Within r²SCAN+SOC, holes in FePSe in P2$_1$/c (remark: The undoped crystal's own electrons and holes change the coefficient by 10 μV/K or more up to 10¹⁸ per cm³ at 300 K, up to 10²⁰ at 600 K and up to 10²⁰ at 900 K, and the second set's often at heavier doping and lower temperature too. Those values, of which some even have their sign reversed, hang on the gap, and on giving electrons and holes the same relaxation time. r2SCAN usually makes a gap too narrow. HSE06 gives these bands a gap of 0.94 eV) is found to have a Seebeck coefficient at 300 K (doping 1e+18 per cm³) of 487 μV/K, a Seebeck coefficient at 300 K (doping 1e+19 per cm³) of 344 μV/K, a Seebeck coefficient at 300 K (doping 1e+20 per cm³) of 165 μV/K and a Seebeck coefficient at 300 K (doping 1e+21 per cm³) of 73 μV/K.
Holes in potassium fluoride (KF) in Fm-3m was studied in HSE06+SOC (remark: The holes are so heavy that they may hop rather than move in bands, which the calculation assumes), where its Seebeck coefficient at 300 K (doping 1e+18 per cm³) equals 889 μV/K, its Seebeck coefficient at 300 K (doping 1e+19 per cm³) equals 691 μV/K, its Seebeck coefficient at 300 K (doping 1e+20 per cm³) equals 493 μV/K and its Seebeck coefficient at 300 K (doping 1e+21 per cm³) equals 303 μV/K.
Holes in AgSr$_2$O$_2$F in R-3m was studied in HSE06+SOC, where its Seebeck coefficient at 300 K (doping 1e+18 per cm³) equals 768 μV/K, its Seebeck coefficient at 300 K (doping 1e+19 per cm³) equals 570 μV/K, its Seebeck coefficient at 300 K (doping 1e+20 per cm³) equals 372 μV/K and its Seebeck coefficient at 300 K (doping 1e+21 per cm³) equals 173 μV/K.
Holes in DyKS$_2$ in R-3m was studied in HSE06, where its Seebeck coefficient at 300 K (doping 1e+18 per cm³) equals 558 μV/K, its Seebeck coefficient at 300 K (doping 1e+19 per cm³) equals 362 μV/K, its Seebeck coefficient at 300 K (doping 1e+20 per cm³) equals 178 μV/K and its Seebeck coefficient at 300 K (doping 1e+21 per cm³) equals 42 μV/K.